compound & space group & system & theory & remark & result \\
\hline
tetragonal LaPt$_{3}$B & P4mm, no. 99 & - & DFT (r2SCAN) & - & ε″ (interband, 0.5 eV) 5.3; ε″ (interband, 0.75 eV) 15; ε″ (interband, 1 eV) 29; ε″ (interband, 1.25 eV) 38; ε″ (interband, 1.5 eV) 34; ε″ (interband, 2 eV) 35 \\
K(H2SO4)(HSO4) & P21/c & - & DFT (r2SCAN) & - & ⟨V$_{Bader}$⟩(K) 19.7 Å³; ⟨V$_{Bader}$⟩(H) 1.4 Å³; ⟨V$_{Bader}$⟩(S) 3.6 Å³; ⟨V$_{Bader}$⟩(O) 17.4 Å³ \\
MoGa3 & C2/m & - & DFT (r2SCAN) & - & D(E$_{F}$) 0.029 per eV per atom \\
tetragonal La$_{5}$YIn$_{2}$N$_{2}$ & I4/mmm, no. 139 & - & WC & - & N(E) within ~0.2 eV of E$_{F}$ 0.535 states/eV per atom \\
α-V$_{2}$O$_{5}$ & - & $\mathrm{F_{O}}$, Wyck. 4e, frac. coords 0.25 0.1 0.49, defect's lowest-energy growth limit & r2SCAN+rVV10 with HSE06 band edges & - & defect formation energy of the +1 charge state for E$_{F}$ at the valence band edge -2.03 eV; defect formation energy of the 0 charge state for E$_{F}$ at the valence band edge 0.40 eV \\
La4PtAu & P21/m & - & DFT (r2SCAN) & metallic, and in good metals electrons carry most of the heat & ratio of bulk modulus to shear modulus 2.36; longitudinal sound velocity v$_{L}$ 2.72 km s⁻¹; shear wave velocity 1.42 km s⁻¹; mean acoustic wave velocity 1.58 km s⁻¹; Debye characteristic temperature 149 K; κ$_{L}$,min 0.31 W m⁻¹ K⁻¹ \\
tetragonal Ca$_{2}$RuPtN & P4/mmm, no. 123 & 99Ru Mössbauer spectroscopy & DFT (r2SCAN) & - & Ru Mössbauer isomer shift with respect to ruthenium metal -0.13 mm/s; electric quadrupole interaction parameter eQV_zz for ruthenium -1.41 mm/s; principal EFG component V$_{zz}$ at the Ru site -18.2 ×10²¹ V/m²; Ru quadrupolar asymmetry parameter η$_{Q}$ 0.00 \\
monoclinic BaCa$_{6}$ & C2/m, no. 12 & - & DFT (r2SCAN) & - & G 7.5 GPa; Young's modulus 19.3 GPa; Poisson's ratio 0.28; crystallographic density D$_{x}$ 1.95 g/cc; bulk modulus B 14.9 GPa; A^U 5.2 \\